When F on O's site next to a vacancy of Al in α-Al2O3 (space group R-3c) is calculated with PBE0 (remark: the host may rearrange around F_O–v_Al(+2); the host may rearrange around v_Al(+1); v_Al can rearrange into a lower defect), the binding energy of the complex (positive = bound) for (F(O)–V(Al))^•• formed from F(O)^• + V(Al)^• is 0.78 eV.
When the N(O)-Zn(i) associate in ZnO is calculated with DFT-HSE06, the binding energy of the complex (positive = bound) for (N(O)–Zn(i))^•• formed from N(O)^× + Zn(i)^•• is 0.33 eV and the binding energy of the complex (positive = bound) for (N(O)–Zn(i))^• formed from N(O)′ + Zn(i)^•• is 1.61 eV.
We ran DFT-r2SCAN on S on O's site next to interstitial O in alpha-quartz SiO2 (space group P3221) and found that its binding energy of the complex (positive = bound) for (S(O)–O(i))^• formed from S(O)^• + O(i)^× is 3.48 eV, its binding energy of the complex (positive = bound) for (S(O)–O(i))^× formed from S(O)^× + O(i)^× is 2.71 eV and its binding energy of the complex (positive = bound) for (S(O)–O(i))′′ formed from S(O)^× + O(i)′′ is 1.00 eV.
When the O(N)-V(N) associate in β-Si3N4 is calculated with DFT-HSE06 (remark: the host may rearrange around O_N–v_N(-4); O_N–v_N(-4) may not be converged; the host may rearrange around O_N(-3); some electrons of O_N(-3) may be the host's own), the binding energy of the complex (positive = bound) for Fermi energy at the conduction band edge is -0.08 eV.
We ran DFT-r2SCAN on the As(B)-C(As) associate in cubic BAs (space group F-43m) (remark: As_B–C_As(+1) can rearrange into a lower defect; As_B–C_As can rearrange into a lower defect) and found that its binding energy of the complex (positive = bound) for (As(B)–C(As))^• formed from As(B)^•• + C(As)′ is 1.87 eV.
We ran DFT-r2SCAN on the Ti(Ga)-V(Ga) associate in monoclinic Ga2O3 (remark: v_Ga can rearrange into a lower defect) and found that its binding energy of the complex (positive = bound) for (Ti(Ga)–V(Ga))^• formed from Ti(Ga)^• + V(Ga)^× is 0.30 eV, its binding energy of the complex (positive = bound) for (Ti(Ga)–V(Ga))^× formed from Ti(Ga)^• + V(Ga)′ is 0.83 eV and its binding energy of the complex (positive = bound) for (Ti(Ga)–V(Ga))′′ formed from Ti(Ga)^• + V(Ga)′′′ is 1.64 eV.
When the In(Ga)-Mg(Ga) associate in GaN is calculated with DFT-HSE06 (remark: a level of In_Ga–Mg_Ga(0) may be missing), the binding energy of the complex (positive = bound) for (In(Ga)–Mg(Ga))^× formed from In(Ga)^× + Mg(Ga)^× is -0.03 eV.
We ran DFT-HSE06 on the B(Si)-V(N) associate in sinoite (Si2N2O) (remark: B_Si–v_N(+2) can rearrange into a lower defect; B_Si–v_N can rearrange into a lower defect; v_N(+3) can rearrange into a lower defect; v_N can rearrange into a lower defect) and found that its binding energy of the complex (positive = bound) for Fermi energy at the valence band edge is 2.90 eV.
We ran DFT-HSE06 on the V(La)-H(i) associate in hexagonal La2O3 (space group P-3m1) (remark: the host may rearrange around v_La–H_i(+1); the host may rearrange around v_La(0)) and found that its binding energy of the complex (positive = bound) for Fermi level at the host's own trapped hole's level is 1.08 eV.
We ran DFT-HSE06 on Ta on Sn's site next to a vacancy of Sn in rutile SnO2 (space group P42/mnm) (remark: Ta_Sn–v_Sn(+2) can rearrange into a lower defect; the host may rearrange around Ta_Sn–v_Sn(+2); a lower state of Ta_Sn–v_Sn(+2) may be missing; Ta_Sn–v_Sn can rearrange into a lower defect; v_Sn(0) can rearrange into a lower defect; the host may rearrange around v_Sn(0); v_Sn can rearrange into a lower defect) and found that its binding energy of the complex (positive = bound) for (Ta(Sn)–V(Sn))^•• formed from Ta(Sn)^• + V(Sn)^× + h⁺ is 2.79 eV.
When Al on Hf's site next to Ti on Hf's site in HfZrO4 (space group Pc) (an ordered alloy) is calculated with DFT-HSE06 (remark: Al_Hf–Ti_Hf(+1) can rearrange into a lower defect; Al_Hf–Ti_Hf can rearrange into a lower defect; the host may rearrange around Al_Hf–Ti_Hf(+1)), the binding energy of the complex (positive = bound) for (Al(Hf)–Ti(Hf))^• formed from Al(Hf)^× + Ti(Hf)^• is 0.31 eV.
We ran DFT-r2SCAN on Se on Si's site next to interstitial F in diamond cubic Si (space group Fd-3m) and found that its binding energy of the complex (positive = bound) for (Se(Si)–F(i))^• formed from Se(Si)^× + F(i)^• is 1.36 eV and its binding energy of the complex (positive = bound) for (Se(Si)–F(i))^× formed from Se(Si)^• + F(i)′ is 1.14 eV.
We ran DFT-HSE06 on the La(Hf)-La(Hf) associate in monoclinic HfO2 (remark: the host may rearrange around La_Hf–La_Hf(+1); a lower state of La_Hf–La_Hf(+1) may be missing; the host may rearrange around La_Hf(+1)) and found that its binding energy of the complex (positive = bound) for (La(Hf)–La(Hf))^• formed from La(Hf)^× + La(Hf)^• is 0.88 eV.
When the F(O)-P(Si) associate in ZrSiO4 (space group I41/amd) is calculated with PBE0 (remark: the host may rearrange around F_O(-1)), the binding energy of the complex (positive = bound) for (F(O)–P(Si))^× formed from F(O)′ + P(Si)^• is 1.96 eV.
We ran DFT-HSE06 on the F(O)-V(Ge) associate in quartz-type GeO2 (remark: a lower state of F_O–v_Ge(+2) may be missing; F_O–v_Ge can rearrange into a lower defect; v_Ge can rearrange into a lower defect) and found that its binding energy of the complex (positive = bound) for (F(O)–V(Ge))^•• formed from F(O)^• + V(Ge)^× + h⁺ is 4.22 eV.
When the Sn(In)-V(In) associate in cubic In2O3 is calculated with PBE0, the binding energy of the complex (positive = bound) for (Sn(In)–V(In))′′ formed from Sn(In)^• + V(In)′′′ is 1.21 eV.